When triclinic MoVFeO₇ [P-1] is calculated with derived from displacements and Berry phases for the dielectric response (r2SCAN+U), the mean polar phonon frequency is 242 cm-1.